We ran Boltzmann equation in PET-MAD, on a structure that the potential relaxed and DFT didn't on HfSn2O6 (P42/mnm) (temperature: 300) and found that its mean lattice thermal conductivity at 300 K by the Boltzmann equation in a learned potential is 25.42 W/(m K), its lattice thermal conductivity in its best direction at 300 K by the Boltzmann equation in a learned potential is 26.90 W/(m K), its lattice thermal conductivity in its worst direction at 300 K by the Boltzmann equation in a learned potential is 24.68 W/(m K), its ratio of the best direction's lattice thermal conductivity to the worst's at 300 K by the Boltzmann equation in a learned potential is 1.09, its mean lattice thermal conductivity with one isotope of each element at 300 K by the Boltzmann equation in a learned potential is 26.12 W/(m K) and its mean width of the phonons, as a share of their frequency, at 300 K by the Boltzmann equation in a learned potential is 0.89 %.
When rock-salt CdTe (Fm-3m) is calculated with r2SCAN+rVV10, the mean interband ε2 from 800 to 2500 nm is 0.03.
We ran HSE06 on Ta4Pd (Fmmm) and found that its density of states within about 0.2 eV of the Fermi level is 0.762 states/eV per atom.
We ran r2SCAN+rVV10 on C8H4CaO4 (P21/c) and found that its mean Bader charge (Ca) is 1.66 e, its mean Bader charge (H) is 0.06 e, its mean Bader charge (C) is 0.42 e and its mean Bader charge (O) is -1.31 e.
We ran PET-OMat-S (machine-learned potential) on TiRhPtZn (100) (I-4m2) (10.0 Å thick layer) and found that its surface energy is 1.98 J/m².
When Y12Al7P (I4/mcm) is calculated with r²SCAN, the states at the Fermi level per eV per atom of its element (Y 4d) is 0.62, the states at the Fermi level per eV per atom of its element (Al 3p) is 0.15 and the states at the Fermi level per eV per atom of its element (P 3p) is 0.10.
We ran r2SCAN+rVV10 on AgAl5Te8 (F-43m) and found that its bulk modulus is 56 GPa.
When PtGe(001) [Pnma] on top of Ge(100) [Fd-3m] is calculated with r2SCAN+rVV10, the shortest distance across is 2.40 Å and the interface dipole is 0.16 eV.